Simulation summary

Q: What does DFT (PBEsol) give for Ag<sub>2</sub>AlCo (space group P3m1)?
A: The cell volume (4 atoms) is 58.28 Å³.